rhombohedral Zr<sub>4</sub>TlC<sub>3</sub> (R-3m, #166); r²SCAN; volume of the conventional unit cell (hexagonal axes, 24 atoms): 378.7 Å³